{"formula": "cubic Ca₂₄PdSn₃O₃₂", "sg": "#221", "xc": "DD-r2SCANH with spin-orbit coupling", "calculated Eg [eV]": 5.45}